Calculations on SrCa<sub>5</sub>O<sub>6</sub> in C2/m, #12 with DFT (r2SCAN) yield a unit-cell volume (Z = 2) of 343.9 Å³.

Calculations on CaTiIr in P4/nmm, #129 with DFT (r2SCAN) yield a volume of the unit cell (Z = 2) of 132.8 Å³.

Calculations on W<sub>5</sub>RuNi<sub>2</sub> in P-4m2, #115 with hybrid DFT (HSE06) yield a volume of the conventional unit cell of 113.4 Å³, a number of atoms in the cell of 8 and a volume per atom of 14.18 Å³.

With PET-MAD (a learned potential that was trained on r2SCAN), at its own relaxed structure and not DFT's, we obtain for alpha-InCl in P2<sub>1</sub>3, #198 a unit cell volume (64 atoms) of 1866 Å³.

With DFT (r2SCAN), we obtain for ZnInGaO4 in R3m a cell volume (hexagonal axes, 21 atoms) of 245.3 Å³ and a volume per atom of 11.68 Å³.

With GFN1-xTB (tight binding), we obtain for In<sub>3</sub>PAs<sub>2</sub> in C222, #21 a cell volume V (24 atoms) of 660.5 Å³.

Calculations on U<sub>3</sub>ZrN<sub>4</sub> in Pm-3m, #221 with DFT (r2SCAN) yield a unit cell volume (8 atoms) of 111.5 Å³.

With r2SCAN+rVV10, we obtain for GaSbO<sub>4</sub> in Pnc2, #30 a unit cell volume (Z = 2) of 126.1 Å³.

Calculations on CrPuO<sub>3</sub> in Pnma, #62 with r2SCAN+U yield a volume of the unit cell of 230.0 Å³ and a number of formula units Z of 4.

With HSEsol, we obtain for BaBi<sub>2</sub>O<sub>4</sub> in C2/m, #12 a unit cell volume of 587.4 Å³ and a number of atoms in the cell of 28.

Calculations on Sr3PdAs4 in Immm with rev-vdW-DF2 yield a unit-cell volume (16 atoms) of 433.5 Å³.

With DFT (r2SCAN), we obtain for TiZrNi<sub>2</sub> in Amm2, #38 a unit cell volume of 120.8 Å³ and a number of formula units Z of 2.

With SevenNet-l3i5+D3(BJ) (machine-learned potential), we obtain for BaCaF2 in R-3m a conventional cell volume (hexagonal axes) of 302.2 Å³ and a number of atoms in the cell of 12.

With DFT (PBE), we obtain for HfZrVRe<sub>3</sub> in P6<sub>3</sub>mc, #186 a unit cell volume (Z = 2) of 206.1 Å³.

Calculations on B2 ZnTi with DFT (PBEsol) yield a unit cell volume (Z = 1) of 29.78 Å³.

With DFT (r2SCAN), we obtain for Zn<sub>6</sub>In<sub>2</sub>N in Fm-3m, #225 a cell volume (36 atoms) of 564.6 Å³.

Calculations on HfSiO4 in I41/amd with AM05 yield a unit cell volume of 257.0 Å³ and a number of atoms in the cell of 24.

With MACE-MPA-0 (machine-learned potential), we obtain for ScZnGaAl in Pmmm, #47 a cell volume (4 atoms) of 67.47 Å³.

With PET-OMat-S (machine-learned potential), we obtain for ThIrPb in P-62m, #189 a unit-cell volume of 215.3 Å³ and a number of atoms in the cell of 9.

With DFT (PBEsol), we obtain for Na3Ba5Ir in I4mm a unit cell volume (Z = 2) of 833.2 Å³.

Calculations on Pb<sub>4</sub>Se<sub>3</sub>Te in Imm2, #44 with DFT (PBEsol) yield a cell volume V of 476.1 Å³ and a number of formula units Z of 2.

With mBEEF, we obtain for Sr<sub>5</sub>BiPO<sub>2</sub> in Cm, #8 a cell volume (18 atoms) of 510.3 Å³ and a volume per atom of 28.35 Å³.

With DFT (r2SCAN), we obtain for Sn<sub>2</sub>P<sub>2</sub>Se<sub>6</sub> in P2<sub>1</sub>/c, #14 a volume of the conventional unit cell of 540.0 Å³ and a number of atoms in the cell of 20.

Calculations on Hf<sub>3</sub>Pd in P4/mmm, #123 with DFT (r2SCAN) yield a volume of the conventional unit cell of 79.71 Å³ and a number of formula units Z of 1.